Computed values

1. SnWO4 (I41/a): DFT-r2SCAN electronic dielectric constant 5.50, frequency of the lowest Γ-point optical mode -61 cm⁻¹, ω_max(Γ) with LO–TO splitting 900 cm⁻¹
2. V2Te4O13 (P21/c): DFT-r2SCAN electronic dielectric constant 4.68
3. FeSbSe (P21/c): DFT-r2SCAN electronic dielectric constant 23.68, frequency of the lowest-lying optical mode 98 cm⁻¹, ω_max(Γ) with LO–TO splitting 348 cm⁻¹, maximum refractive index n over all polarization directions 4.92, average transverse effective charge of iron -5.92 e
4. double perovskite LuLiCs2Cl6: DFT-r2SCAN electronic dielectric constant 2.89
5. LuTlS2 (R-3m): DFT-r2SCAN electronic dielectric constant 6.72, frequency of the lowest Γ-point optical mode 41 cm⁻¹, ω_max(Γ) with LO–TO splitting 289 cm⁻¹
6. wurtzite-kesterite copper zinc silicon sulfide: DFT-r2SCAN electronic dielectric constant 6.77
7. GaCsS2-mC16: DFT-r2SCAN electronic dielectric constant 3.67
8. SnAlF5 (Immm): DFT-r2SCAN electronic dielectric constant 2.50, frequency of the lowest Γ-point optical mode -32 cm⁻¹, ω_max(Γ) with LO–TO splitting 757 cm⁻¹
9. orthorhombic calcium bromide: DFT-r2SCAN electronic dielectric constant 3.02, frequency of the lowest-lying optical mode 35 cm⁻¹, highest phonon frequency 257 cm⁻¹